Computed values

1. Ti3W(PO4)6 in R3, Cl on O's site, site 9b at 0.18 0.72 0.83: r²SCAN with HSE06 band edges (remark: further charges may be stable) donor level (0/+1) above Ev 2.90 eV, donor level (0/+1) below Ec 1.04 eV
2. HfMn4Pt15 in P4/mmm: DFT (r2SCAN) nearest-neighbour Mn–Pt distance 2.75 angstrom, closest Pt–Pt contact distance 2.76 angstrom, nearest-neighbour Hf–Pt distance 2.78 angstrom
3. MgNiIn5 in No. 123: DFT (r2SCAN) electric field gradient Vzz at Mg 0.67 ×10²¹ V/m², Mg quadrupolar asymmetry parameter ηQ 0.00, magnitude of the Mg quadrupole coupling constant 3.23 MHz, highest NQR transition frequency for Mg 0.970 MHz, electric field gradient Vzz at Ni -0.41 ×10²¹ V/m², Ni quadrupolar asymmetry parameter ηQ 0.00
4. KInS2 in C2/c: r²SCAN+rVV10 elastic tensor component C46 0.9 GPa
5. (100)-oriented Au2Ag surface in No. 62, 8.7 Å slab: DFT (r2SCAN) specific surface energy 1.11 J/m^2
6. La2Ni2GeP in No. 187: MACE-MPA-0 (machine-learned potential) lowest ω_opt(Γ) (< 0 if imaginary) 79.17 cm-1
7. HfNbB4 in No. 71: DFT (r2SCAN) ⟨q_Bader⟩(Hf) 1.72 e, ⟨q_Bader⟩(Nb) 1.37 e, ⟨q_Bader⟩(B) -0.77 e
8. La2Ni2Ag3 in C2/m: DFT (r2SCAN) product of resistivity and electron mean free path along the least favourable axis 33.3 ×10⁻¹⁶ Ω m²
9. FrNa2AsS4 in No. 121: DFT (PBEsol) lowest ω_opt(Γ) (< 0 if imaginary) 40.82 cm-1, average high-frequency dielectric constant 3.984, direction-averaged n(0) 1.996, birefringence Δn (ne − no) 0.025
10. Ca2MgAg4Zn3 in No. 115: DFT (r2SCAN) unscreened Drude plasma frequency ħω_p 5.91 eV, lowest bare plasma energy over all polarisations 5.62 eV, lowest plasmon energy ħω_pl 8.71 eV, LSPR quality factor −ε′/ε″ (λ = 633 nm) 2.2, solar absorptivity of the opaque material 17 %, visible transmittance T_vis at a film thickness of 10 nm 40 %
11. Li2LaCeSe4 in No. 10: r²SCAN+rVV10 distance to the convex hull 36 meV atom⁻¹, atomization energy per atom 4.76 eV/atom, D_calc 4.99 g/cm³
12. FeCo2Pt2Pd3 in No. 107, (1,1) superlattice: DFT (PBEsol) spin polarization near the Fermi level -38.13 %
13. U2O2IBr in No. 99: r²SCAN+rVV10 magnitude of the I quadrupole coupling constant 28.8 MHz, highest NQR transition frequency for I 7.82 MHz, electric field gradient Vzz at Br -6.80 ×10²¹ V/m², Br quadrupolar asymmetry parameter ηQ 0.00, magnitude of the Br quadrupole coupling constant 50.8 MHz, highest NQR transition frequency for Br 25.4 MHz
14. SrNbO3 in Pnma: DFT (r2SCAN) interband contribution to ε2 at 0.5 eV 1.2, interband contribution to ε2 at 0.75 eV 0.36, interband contribution to ε2 at 1 eV 0.20, interband contribution to ε2 at 1.25 eV 0.16, interband contribution to ε2 at 1.5 eV 0.13, interband contribution to ε2 at 2 eV 0.10
15. YPo in No. 225: r²SCAN+rVV10 Fermi-level DOS projected onto Y 4d orbitals (per eV per Y atom) 1.11, Fermi-level DOS projected onto Po 6p orbitals (per eV per Po atom) 0.081
16. C8H6ClN3O2S4 in No. 2: r²SCAN+rVV10 CBM effective mass 5.40 m₀
17. Y5In3 in No. 193: DFT (r2SCAN) unscreened Drude plasma frequency ħω_p 1.63 eV, lowest plasmon energy ħω_pl 12.45 eV, LSPR quality factor −ε′/ε″ (λ = 633 nm) 0.26, solar absorptivity of the opaque material 48 %, visible transmittance T_vis at a film thickness of 10 nm 37 %, width of the photon-energy range with hyperbolic dispersion 0.00 eV
18. WRu2Zn in No. 225: hybrid DFT (HSE06) bulk modulus K 290 GPa
19. La12Y3In in No. 123: DFT (r2SCAN) logarithmic derivative of the magnetic moment with respect to volume 1.31, bulk modulus under hydrostatic loading 28.3 GPa
20. Ag3InAl2Se6 in No. 82, Se vacancy, at (0.23, 0.26, 0.12), Wyckoff 8g, synthesis conditions most conducive to this defect: r²SCAN+rVV10 with HSE06 band edges midgap formation energy 1.78 eV
21. cubic zirconium tungstate in No. 198, Al incorporated on the Zr sublattice, in the growth environment that most promotes this defect: r²SCAN with HSE06 band edges (remark: further charges may be stable) midgap formation energy 1.08 eV
22. Ti2WGa in P4/mmm: DFT (r2SCAN) ε′(633 nm) 6.1, optical dielectric constant (imaginary part, 633 nm) 25
23. Pb2VO2(SeO3)2Cl in No. 4: r²SCAN+D3 ΔHf -1.49 eV/atom
24. Cd3Zn5Te8 in No. 1, As incorporated on the Te sublattice (site 7 of 8), substituted fraction x = 1/16: DFT (PBEsol) energy of substitution 1.15 eV